Computed values

r²SCAN predicts that PdPt6In (P4/mmm) has an energy above the ground-state hull of 13 meV/atom, a crystal binding energy relative to isolated atoms of 5.30 eV per atom, a total DOS at the Fermi energy of 1.07 per eV per atom, an unrenormalised electronic heat capacity coefficient of 20.24 mJ/(mol K²), a mass per unit volume of 18.44 g cm⁻³ and a heat of formation with spin-orbit effects included of -0.206 eV per atom.

r²SCAN gives hexagonal TiNbSnN (#187) an energy above the ground-state hull of 132 meV/atom, a crystal binding energy relative to isolated atoms of 5.72 eV per atom, a total DOS at the Fermi energy of 0.43 per eV per atom, an unrenormalised electronic heat capacity coefficient of 4.04 mJ/(mol K²), a mass per unit volume of 7.58 g cm⁻³ and a heat of formation with spin-orbit effects included of -0.924 eV per atom.

r²SCAN predicts that tetragonal Sc12In3Sn (#123) has an energy above the ground-state hull of 16 meV/atom, a crystal binding energy relative to isolated atoms of 4.07 eV per atom, a total DOS at the Fermi energy of 0.69 per eV per atom, an unrenormalised electronic heat capacity coefficient of 26.1 mJ/(mol K²), a mass per unit volume of 4.50 g cm⁻³ and a heat of formation with spin-orbit effects included of -0.399 eV per atom.

r²SCAN predicts that monoclinic Sr6InRu2O12 (#12) has an energy above the ground-state hull of 0.0 meV/atom, a crystal binding energy relative to isolated atoms of 5.27 eV per atom, a total DOS at the Fermi energy of 0.22 per eV per atom, an unrenormalised electronic heat capacity coefficient of 10.7 mJ/(mol K²) and a mass per unit volume of 5.70 g cm⁻³.

r²SCAN gives cubic ScPdPtSn (#216) an energy above the ground-state hull of 21 meV/atom, a crystal binding energy relative to isolated atoms of 5.21 eV per atom, a total DOS at the Fermi energy of 0.41 per eV per atom, an unrenormalised electronic heat capacity coefficient of 3.92 mJ/(mol K²), a mass per unit volume of 11 g cm⁻³ and a heat of formation with spin-orbit effects included of -0.923 eV per atom.

r²SCAN gives tetragonal Sc3Pd2Pt (#123) an energy above the ground-state hull of 14 meV/atom, a crystal binding energy relative to isolated atoms of 5.37 eV per atom, a total DOS at the Fermi energy of 0.57 per eV per atom, an unrenormalised electronic heat capacity coefficient of 8.10 mJ/(mol K²), a mass per unit volume of 8.43 g cm⁻³ and a heat of formation with spin-orbit effects included of -1.036 eV per atom.

r²SCAN gives tetragonal FeIr4Al5 (#123) an energy above the ground-state hull of 21 meV/atom, a crystal binding energy relative to isolated atoms of 6.00 eV per atom, a total DOS at the Fermi energy of 0.15 per eV per atom, an unrenormalised electronic heat capacity coefficient of 3.6 mJ/(mol K²), a mass per unit volume of 12.26 g cm⁻³ and a heat of formation with spin-orbit effects included of -0.865 eV per atom.

r²SCAN predicts that Co2ZnIn (Pmmm) has an energy above the ground-state hull of 180 meV/atom, a crystal binding energy relative to isolated atoms of 3.19 eV per atom, a total DOS at the Fermi energy of 0.36 per eV per atom, an unrenormalised electronic heat capacity coefficient of 3.40 mJ/(mol K²) and a mass per unit volume of 8.77 g cm⁻³.

r²SCAN gives Mn2Rh4GaGe (R-3m) an energy above the ground-state hull of 0.0 meV/atom, a crystal binding energy relative to isolated atoms of 5.03 eV per atom, a total DOS at the Fermi energy of 0.14 per eV per atom, an unrenormalised electronic heat capacity coefficient of 2.56 mJ/(mol K²) and a mass per unit volume of 10.09 g cm⁻³.

r²SCAN gives tetragonal AgZnSn (#139) an energy above the ground-state hull of 106 meV/atom, a crystal binding energy relative to isolated atoms of 2.46 eV per atom, a total DOS at the Fermi energy of 0.26 per eV per atom, an unrenormalised electronic heat capacity coefficient of 1.86 mJ/(mol K²), a mass per unit volume of 8.17 g cm⁻³ and a heat of formation with spin-orbit effects included of 0.075 eV per atom.

r2SCAN+rVV10 gives monoclinic La5Se5S2 (#12) an energy above the ground-state hull of 29 meV/atom, a crystal binding energy relative to isolated atoms of 5.77 eV per atom, a total DOS at the Fermi energy of 0.16 per eV per atom, an unrenormalised electronic heat capacity coefficient of 4.6 mJ/(mol K²) and a mass per unit volume of 5.52 g cm⁻³.

r²SCAN gives tetragonal Hf2NbRh (#123) an energy above the ground-state hull of 95 meV/atom, a crystal binding energy relative to isolated atoms of 6.55 eV per atom, a total DOS at the Fermi energy of 1.01 per eV per atom, an unrenormalised electronic heat capacity coefficient of 9.48 mJ/(mol K²), a mass per unit volume of 12.58 g cm⁻³ and a heat of formation with spin-orbit effects included of -0.402 eV per atom.

r²SCAN gives Ti10C9 (C2/c) an energy above the ground-state hull of 1 meV/atom, a crystal binding energy relative to isolated atoms of 7.05 eV per atom, a total DOS at the Fermi energy of 0.25 per eV per atom, an unrenormalised electronic heat capacity coefficient of 11.0 mJ/(mol K²) and a mass per unit volume of 4.80 g cm⁻³.

r²SCAN predicts that tetragonal Mn5Ge3 (#140) has an energy above the ground-state hull of 22 meV/atom, a crystal binding energy relative to isolated atoms of 3.64 eV per atom, a total DOS at the Fermi energy of 0.42 per eV per atom, an unrenormalised electronic heat capacity coefficient of 8.00 mJ/(mol K²) and a mass per unit volume of 6.96 g cm⁻³.

r²SCAN gives orthorhombic Ni12AlB5 (#71) an energy above the ground-state hull of 52 meV/atom, a crystal binding energy relative to isolated atoms of 5.31 eV per atom, a total DOS at the Fermi energy of 0.42 per eV per atom, an unrenormalised electronic heat capacity coefficient of 17.8 mJ/(mol K²) and a mass per unit volume of 7.92 g cm⁻³.

r²SCAN gives CuAg4Au4 (I4/mmm) an energy above the ground-state hull of 30 meV/atom, a crystal binding energy relative to isolated atoms of 3.27 eV per atom, a total DOS at the Fermi energy of 0.25 per eV per atom, an unrenormalised electronic heat capacity coefficient of 5.31 mJ/(mol K²), a mass per unit volume of 14.1 g cm⁻³ and a heat of formation with spin-orbit effects included of -0.043 eV per atom.

r²SCAN gives tetragonal Y5MgZn4 (#123) an energy above the ground-state hull of 0.0 meV/atom, a crystal binding energy relative to isolated atoms of 3.15 eV per atom, a total DOS at the Fermi energy of 0.97 per eV per atom, an unrenormalised electronic heat capacity coefficient of 22.8 mJ/(mol K²) and a mass per unit volume of 5.13 g cm⁻³.

r²SCAN predicts that RbPb2F7 (Cmmm) has an energy above the ground-state hull of 92 meV/atom, a crystal binding energy relative to isolated atoms of 3.66 eV per atom, a total DOS at the Fermi energy of 0.23 per eV per atom, an unrenormalised electronic heat capacity coefficient of 5.5 mJ/(mol K²), a mass per unit volume of 5.72 g cm⁻³ and a heat of formation with spin-orbit effects included of -2.343 eV per atom.

r²SCAN predicts that rhombohedral La3Ni8In (#160) has an energy above the ground-state hull of 65 meV/atom, a crystal binding energy relative to isolated atoms of 4.55 eV per atom, a total DOS at the Fermi energy of 0.59 per eV per atom, an unrenormalised electronic heat capacity coefficient of 16.7 mJ/(mol K²) and a mass per unit volume of 8.83 g cm⁻³.

r²SCAN gives tetragonal Fe2NiPd (#123) an energy above the ground-state hull of 29 meV/atom, a crystal binding energy relative to isolated atoms of 4.61 eV per atom, a total DOS at the Fermi energy of 0.61 per eV per atom, an unrenormalised electronic heat capacity coefficient of 5.76 mJ/(mol K²) and a mass per unit volume of 9.22 g cm⁻³.

r²SCAN gives monoclinic Ba2Mg3Si4 (#12) an energy above the ground-state hull of 0.0 meV/atom, a crystal binding energy relative to isolated atoms of 3.51 eV per atom, a total DOS at the Fermi energy of 0.17 per eV per atom, an unrenormalised electronic heat capacity coefficient of 3.69 mJ/(mol K²) and a mass per unit volume of 3.49 g cm⁻³.

r²SCAN gives monoclinic Bi5Sb2O12 (#12) an energy above the ground-state hull of 128 meV/atom, a crystal binding energy relative to isolated atoms of 3.95 eV per atom, a total DOS at the Fermi energy of 0.08 per eV per atom, an unrenormalised electronic heat capacity coefficient of 3.6 mJ/(mol K²), a mass per unit volume of 8.28 g cm⁻³ and a heat of formation with spin-orbit effects included of -1.169 eV per atom.

r²SCAN gives hexagonal SrNi2In (#194) an energy above the ground-state hull of 85 meV/atom, a crystal binding energy relative to isolated atoms of 3.57 eV per atom, a total DOS at the Fermi energy of 0.65 per eV per atom, an unrenormalised electronic heat capacity coefficient of 6.08 mJ/(mol K²) and a mass per unit volume of 6.10 g cm⁻³.

r²SCAN gives tetragonal FeNi8 (#139) an energy above the ground-state hull of 0.0 meV/atom, a crystal binding energy relative to isolated atoms of 4.71 eV per atom, a total DOS at the Fermi energy of 0.64 per eV per atom, an unrenormalised electronic heat capacity coefficient of 13.68 mJ/(mol K²) and a mass per unit volume of 9.13 g cm⁻³.

r²SCAN gives tetragonal Hf2CrPd (#123) an energy above the ground-state hull of 97 meV/atom, a crystal binding energy relative to isolated atoms of 5.37 eV per atom, a total DOS at the Fermi energy of 0.67 per eV per atom, an unrenormalised electronic heat capacity coefficient of 6.28 mJ/(mol K²), a mass per unit volume of 12.32 g cm⁻³ and a heat of formation with spin-orbit effects included of -0.294 eV per atom.

r²SCAN gives tetragonal Mn6CoRh (#123) an energy above the ground-state hull of 50 meV/atom, a crystal binding energy relative to isolated atoms of 3.89 eV per atom, a total DOS at the Fermi energy of 0.48 per eV per atom, an unrenormalised electronic heat capacity coefficient of 8.96 mJ/(mol K²) and a mass per unit volume of 7.62 g cm⁻³.

r2SCAN+U gives orthorhombic MgMnO4 (#20) an energy above the ground-state hull of 256 meV/atom, a total DOS at the Fermi energy of 0.16 per eV per atom, an unrenormalised electronic heat capacity coefficient of 2.22 mJ/(mol K²) and a mass per unit volume of 3.33 g cm⁻³.

r²SCAN predicts that tetragonal YCoSi (#129) has an energy above the ground-state hull of 0.0 meV/atom, a crystal binding energy relative to isolated atoms of 5.22 eV per atom, a total DOS at the Fermi energy of 0.45 per eV per atom, an unrenormalised electronic heat capacity coefficient of 3.18 mJ/(mol K²) and a mass per unit volume of 5.55 g cm⁻³.

r²SCAN predicts that Sr2Au3Zn4In (P-4m2) has an energy above the ground-state hull of 16 meV/atom, a crystal binding energy relative to isolated atoms of 2.73 eV per atom, a total DOS at the Fermi energy of 0.48 per eV per atom, an unrenormalised electronic heat capacity coefficient of 11.3 mJ/(mol K²), a mass per unit volume of 8.77 g cm⁻³ and a heat of formation with spin-orbit effects included of -0.525 eV per atom.

r²SCAN gives tetragonal Ca4In3Ge (#123) an energy above the ground-state hull of 74 meV/atom, a crystal binding energy relative to isolated atoms of 2.99 eV per atom, a total DOS at the Fermi energy of 0.43 per eV per atom, an unrenormalised electronic heat capacity coefficient of 8.16 mJ/(mol K²) and a mass per unit volume of 4.42 g cm⁻³.

r2SCAN+rVV10 predicts that tetragonal Ba2MgZnBi4 (#119) has an energy above the ground-state hull of 4 meV/atom, a crystal binding energy relative to isolated atoms of 2.99 eV per atom, a total DOS at the Fermi energy of 0.13 per eV per atom, an unrenormalised electronic heat capacity coefficient of 2.40 mJ/(mol K²), a mass per unit volume of 7.61 g cm⁻³ and a heat of formation with spin-orbit effects included of -0.710 eV per atom.

r²SCAN gives Mg2RhPt (Fm-3m) an energy above the ground-state hull of 0.0 meV/atom, a crystal binding energy relative to isolated atoms of 4.37 eV per atom, a total DOS at the Fermi energy of 0.33 per eV per atom, an unrenormalised electronic heat capacity coefficient of 3.16 mJ/(mol K²), a mass per unit volume of 9.61 g cm⁻³ and a heat of formation with spin-orbit effects included of -0.715 eV per atom.